| crystal | symmetry | case | functional | remark | result |
|---|---|---|---|---|---|
| orthorhombic CdCoBr₄ (cadmium cobalt bromide) | C222₁, #20 | - | r2SCAN+U+rVV10 | - | electron effective mass along a 5.6 mₑ; conduction-band effective mass along b 11 mₑ; electron effective mass along [001] 25 mₑ |
| Rb2AgAsS4 | P-1 | - | r2SCAN+rVV10 | - | E_above_hull 0.0 meV atom⁻¹; cohesion energy 3.29 eV per atom; density 3.65 g/cm3 |
| triclinic Mn₈O₂₁ (manganese oxide) | P-1, #2 | - | r2SCAN+U | - | average QTAIM charge of Mn 2.03 e; average QTAIM charge of O -0.77 e |
| monoclinic C₅H₈IN₃ | P2₁/c, #14 | - | r2SCAN+rVV10 shifted to the HSE06 gap | - | refractive index extrapolated to infinite wavelength 1.88; high-frequency dielectric constant 3.53; n at 589 nm 2.00; long-wavelength birefringence 0.199; Δn(589 nm) 0.258; Abbe no. 6.8 |
| Ca2Pd5Cu2Ag | P4/mbm | - | r2SCAN | - | g(EF) 0.25 per eV per atom |
| Nb2WSeS5 | Cm | - | r2SCAN+rVV10 | - | imaginary part of the dielectric constant due to interband transitions at 0.5 eV 9.9; imaginary part of the dielectric constant due to interband transitions at 0.75 eV 7.5; imaginary part of the dielectric constant due to interband transitions at 1 eV 1.3; imaginary part of the dielectric constant due to interband transitions at 1.25 eV 0.64; imaginary part of the dielectric constant due to interband transitions at 1.5 eV 0.58; imaginary part of the dielectric constant due to interband transitions at 2 eV 0.94 |
| non-crystalline (ZnO)₀.₅₇₁(Al₂O₃)₀.₂₂₁(Ga₂O₃)₀.₂₀₇ | - | - | r2SCAN+rVV10 | a learned potential made the glass; this method failed its lab check; its conductivities tend to be low | diffuson thermal conductivity (Allen-Feldman) at 300 K 0.812 W m⁻¹ K⁻¹; heat diffusivity at 300 K 0.322 mm²/s |
| monoclinic C₁₉H₁₃BF₂N₂O₂ | Cc, #9 | - | HSE06 | - | computed band gap 2.36 eV |
| tetragonal In₃BiTe₄ (indium bismuth telluride) | I4/mmm, #139 | (1 0 0) face, 12.5 Å film | HISS | - | work function Φ 4.46 eV |
| Mn3FeN3 | P63/mmc | - | r2SCAN | - | g(EF) 0.33 per eV per atom |
| tetragonal Ca₂Ni₃CuSb₄ (calcium nickel copper antimonide) | P-4m2, #115 | - | r2SCAN | - | optical absorption per unit volume of a small spherical particle in water between 400 and 700 nm 19 μm²/μm³; optical absorption per unit volume of a small spherical particle in water between 700 and 1350 nm 9.3 μm²/μm³ |
| rhombohedral Pb₂MgSn₂S₅ (lead magnesium tin sulfide) | R-3m, #166 | on the lattice of Pb2CdSn2S5 | PBEsol | - | lowest zone-center optical phonon frequency (negative if imaginary) 35.56 cm^-1 |
| orthorhombic H₂IKSe | Pmma, #51 | - | r2SCAN+rVV10 | - | EFG tensor eigenvalue Vzz for K 1.22 ×10²¹ V/m²; EFG asymmetry parameter η at the K site 0.25; magnitude of the K quadrupole coupling constant 1.79 MHz; highest-frequency K NQR line 0.902 MHz; EFG tensor eigenvalue Vzz for H 1.55 ×10²¹ V/m²; EFG asymmetry parameter η at the H site 0.15 |
| trigonal CoNi₂Cu₂ intermetallic | P-3m1, #164 | - | EAM (force field) | without LO-TO splitting | highest optical phonon frequency at Γ 297 cm^-1 |
| tetragonal Hg₅S₃Te₂ | I-4m2, #119 | - | PBEsol | - | elastic modulus C44 19.11 GPa; polycrystalline Poisson's ratio ν (Hill average) 0.376; polycrystalline longitudinal sound velocity 2.994 km/s; speed of sound (shear waves, polycrystal) 1.334 km/s; Debye temperature ΘD from the average sound velocity 146.3 K |
| β-cerium disulfide | - | at 300 K | r2SCAN | - | phonon frequency below which 50% of the heat is carried for a grain size of 100 nm 63 cm^-1; phonon frequency below which 90% of the heat is carried for a grain size of 100 nm 135 cm^-1 |